Computed values

Task: estimate the PBEsol+DMFT result for spinel ZnTi2O4.
Answer: electronic specific heat coefficient 24.717 mJ/(mol K²)

Task: estimate the PBEsol+DMFT result for Ti5Ga (Cmmm).
Answer: electronic specific heat coefficient 24.216 mJ/(mol K²)

Task: estimate the PBEsol+DMFT result for Pd5Ni2Sb (I4/mmm).
Answer: electronic specific heat coefficient 109.52 mJ/(mol K²)

Task: estimate the PBEsol+DMFT result for Ir2Ni (P-3m1).
Answer: electronic specific heat coefficient 10.116 mJ/(mol K²)